First-principles data

Ba2CuAgAs2 (P-6m2) / r²SCAN+rVV10 / electrons per atom (filled shells, As 4s) 1.8 / band centre from the valence band top (filled shells, As 4s) -10.79 eV / electrons per atom (filled shells, As 4p) 4.7 / band centre from the valence band top (filled shells, As 4p) -2.60 eV